Calculated properties

Within r²SCAN, tetragonal Mn2Ni2IrPtAl2 (P-4m2, No. 115) is found to have a D(EF) with spin-orbit interaction of 0.44 per eV per atom and a cohesive energy with SOC of 4.95 eV per atom.

trigonal Ta2Nb3Mo4 (P-3m1, No. 164) was studied in r²SCAN, where its D(EF) with spin-orbit interaction equals 0.62 per eV per atom.

monoclinic AuIn6Bi2 (P2/m, No. 10) was studied in r2SCAN+rVV10, where its D(EF) with spin-orbit interaction equals 0.38 per eV per atom.

Within r²SCAN, orthorhombic PdPtAg14 (Amm2, No. 38) is found to have a D(EF) with spin-orbit interaction of 0.30 per eV per atom.

Within r²SCAN, tetragonal hafnium diphosphide (P4/nmm, No. 129) is found to have a D(EF) with spin-orbit interaction of 0.34 per eV per atom and a cohesive energy with SOC of 5.24 eV per atom.

orthorhombic HfMn6Co6 (Immm, No. 71) was studied in r²SCAN, where its D(EF) with spin-orbit interaction equals 0.63 per eV per atom and its cohesive energy with SOC equals 4.17 eV per atom.

orthorhombic W5MnIr6 (Immm, No. 71) was studied in r²SCAN, where its D(EF) with spin-orbit interaction equals 0.45 per eV per atom and its cohesive energy with SOC equals 6.90 eV per atom.

tetragonal LaIrIn2Te (P4/mmm, No. 123) was studied in r2SCAN+rVV10, where its D(EF) with spin-orbit interaction equals 0.18 per eV per atom.

Lu2Au (Pnma) was studied in r²SCAN, where its D(EF) with spin-orbit interaction equals 0.47 per eV per atom.

monoclinic RhIrZn2 (Cm, No. 8) was studied in r²SCAN, where its D(EF) with spin-orbit interaction equals 0.31 per eV per atom and its cohesive energy with SOC equals 3.94 eV per atom.

Within r²SCAN, ZrNbW (Imma) is found to have a D(EF) with spin-orbit interaction of 0.98 per eV per atom and a cohesive energy with SOC of 6.54 eV per atom.

Within r²SCAN, tetragonal TiTaMnRh (P4mm, No. 99) is found to have a D(EF) with spin-orbit interaction of 0.76 per eV per atom and a cohesive energy with SOC of 5.58 eV per atom.

tetragonal WMnNi2 (I4/mmm, No. 139) was studied in r²SCAN, where its D(EF) with spin-orbit interaction equals 0.57 per eV per atom and its cohesive energy with SOC equals 4.98 eV per atom.

Within r²SCAN, tetragonal Cu2AgAu3 (P4/mmm, No. 123) is found to have a D(EF) with spin-orbit interaction of 0.28 per eV per atom.

orthorhombic TiCoRhPt (Pmmm, No. 47) was studied in r²SCAN, where its D(EF) with spin-orbit interaction equals 0.43 per eV per atom and its cohesive energy with SOC equals 5.60 eV per atom.

Within r²SCAN, orthorhombic PrOs2B2 (Fddd, No. 70) is found to have a D(EF) with spin-orbit interaction of 0.37 per eV per atom.

hexagonal Au2InAl2 (P63/mmc, No. 194) was studied in r²SCAN, where its D(EF) with spin-orbit interaction equals 0.34 per eV per atom.

Within r²SCAN, trigonal ZrMnSb2 (P-3m1, No. 164) is found to have a D(EF) with spin-orbit interaction of 0.36 per eV per atom.

tetragonal Pt5CuP (P4/mmm, No. 123) was studied in r²SCAN, where its D(EF) with spin-orbit interaction equals 0.74 per eV per atom and its cohesive energy with SOC equals 4.97 eV per atom.

orthorhombic Ta3VRu4 (Pmmm, No. 47) was studied in r²SCAN, where its D(EF) with spin-orbit interaction equals 0.66 per eV per atom and its cohesive energy with SOC equals 6.81 eV per atom.

tetragonal CaPt2In7 (I4/mmm, No. 139) was studied in r²SCAN, where its D(EF) with spin-orbit interaction equals 0.46 per eV per atom.

orthorhombic SnNb2F11 (Ibam, No. 72) was studied in r²SCAN, where its D(EF) with spin-orbit interaction equals 0.10 per eV per atom.

monoclinic Cs3Pu2ZrS6 (C2/m, No. 12) was studied in r2SCAN+rVV10, where its D(EF) with spin-orbit interaction equals 0.41 per eV per atom.

Within r2SCAN+rVV10, monoclinic Cs8At3Cl4 (C2/m, No. 12) is found to have a D(EF) with spin-orbit interaction of 0.05 per eV per atom.